At the r²SCAN level, chalcopyrite MgGeP2 shows a band gap's slope at 300 K (by vibrations at a fixed lattice) of -0.38 meV/K, a band gap's zero point shift (by vibrations at a fixed lattice) of -75 meV and a band gap's shift at 300 K (by vibrations at a fixed lattice) of -150 meV.
At the r²SCAN level, CdP2 (space group Pna21) shows a band gap's slope at 300 K of -0.45 meV/K, a band gap's zero point shift of -75 meV, a band gap's shift at 300 K of -170 meV, a band gap's change from 0 to 300 K of -95 meV and a mean electronic permittivity of 8.80. Experimentally, CdP2 (tetragonal) has an electronic permittivity of 8.1 (single crystal, in the basal plane, 300 K, infrared reflectivity oscillator fit).